* Ti₂NbB₆ (C2/m, monoclinic): DFT (r2SCAN) cell volume V 157.7 Å³, number of atoms in the cell 18, volume per atom 8.760 Å³
* Y5GaBi2 (Pbam): r2SCAN+rVV10 volume of the conventional unit cell 454.7 Å³, number of formula units Z 2
* PbF₄ (lead tetrafluoride) (I4̄3m, cubic): rev-vdW-DF2 (remark: doubtful: two programs disagree under rev-vdW-DF2) conventional cell volume (Z = 2) 145.4 Å³
* Pd₃AlGa₂O₆ (C2/m, monoclinic): MACE-MPA-0 (machine-learned potential) cell volume 279.9 Å³, number of formula units Z 2
* CuNi4O5 (C2/m): DFT (r2SCAN) unit cell volume (20 atoms) 182.0 Å³, volume per atom 9.100 Å³
* MoPt₉Al₂ (P4/mmm, tetragonal): DFT (r2SCAN) cell volume V (Z = 1) 179.3 Å³, volume per atom 14.94 Å³
* BaNiSnGe₂ (I4mm, tetragonal): AM05 volume of the unit cell 214.5 Å³, number of atoms in the cell 10
* K4CdP2 (R-3m): PBE+D3 conventional cell volume (hexagonal axes) 750.3 Å³, number of atoms in the cell 21
* YbAg₂ (Fd3̄m, cubic): PET-OMat-S (machine-learned potential) unit cell volume (24 atoms) 502.2 Å³
* NiCu₅ (Amm2, orthorhombic): DFT (r2SCAN) unit-cell volume 135.0 Å³, number of atoms in the cell 12, volume per atom 11.25 Å³
* BeCN₂ (I4̄2d, tetragonal): DFT (r2SCAN) volume of the unit cell (32 atoms) 301.4 Å³
* NbCo₂CdP₃ (Pm, monoclinic): r2SCAN+rVV10 unit cell volume 209.2 Å³, number of atoms in the cell 14
* La2Pd6Al (R-3m): DFT (r2SCAN) unit-cell volume (hexagonal axes, Z = 3) 514.9 Å³
* Ga₂B₂N₃P (R3m, rhombohedral): rev-vdW-DF2 volume of the unit cell (hexagonal axes) 247.6 Å³, number of atoms in the cell 24
* Ni₂InF₈ (C2/m, monoclinic): r2SCAN+rVV10 (remark: not the ground state) volume of the unit cell (22 atoms) 263.3 Å³, volume per atom 11.97 Å³
* SrMg₂In₃Pd₂ (Cm, monoclinic): DFT (PBEsol) volume of the unit cell 358.1 Å³, number of atoms in the cell 16
* Ni(NH₃)₂Cl₂ (diamminenickel(II) chloride) (Cm, monoclinic): r2SCAN+rVV10 volume of the unit cell 232.3 Å³, number of formula units Z 2, volume per atom 10.56 Å³
* FeAsI (Pmn2₁, orthorhombic): PBEsol+U cell volume (6 atoms) 113.9 Å³
* BaCaMg₄Au₆ (I4/mmm, tetragonal): mBEEF cell volume (24 atoms) 488.2 Å³
* Sr₂HfTiO₆ (P4/mmm, tetragonal): PET-OMAD-S (machine-learned potential) unit cell volume 127.5 Å³, number of formula units Z 1
* LaTiIr₂Ga (I4̄m2, tetragonal): MS-PBEl unit cell volume (Z = 2) 191.9 Å³
* RbMoO₃F (P2/m, monoclinic): DFT (LDA) cell volume (Z = 2) 192.2 Å³
* InBN₂ (P3m1, trigonal): WC cell volume 41.75 Å³, number of atoms in the cell 4, volume per atom 10.44 Å³
* InAl2N3 (P63mc): DFT (r2SCAN) unit-cell volume 144.6 Å³, number of atoms in the cell 12
* Lu2BiO2 (I4/mmm): MACE-MPA-0 (machine-learned potential) unit cell volume 189.6 Å³, number of formula units Z 2
* Zr₂B (C2/m, monoclinic): optB88-vdW conventional cell volume (12 atoms) 202.2 Å³
* Zn2SSe (C2): AM05 volume of the unit cell (8 atoms) 171.1 Å³, volume per atom 21.39 Å³
* AgCd₂AlS₄ (I4̄2m, tetragonal): DFT (r2SCAN) unit cell volume 371.4 Å³, number of atoms in the cell 16, volume per atom 23.21 Å³
* PdSnS₂Te (C2/m, monoclinic): rev-vdW-DF2 unit cell volume (Z = 4) 520.9 Å³, volume per atom 26.05 Å³
* Ca₄InGa₅Si₂ (Imm2, orthorhombic): DFT (PBEsol) unit cell volume 539.5 Å³, number of atoms in the cell 24
* CrI₂Cl (C2/m, monoclinic): r2SCAN+rVV10 volume of the conventional unit cell (Z = 4) 500.0 Å³
* rock-salt lanthanum monoselenide: DFT (PBE) cell volume V (Z = 4) 229.5 Å³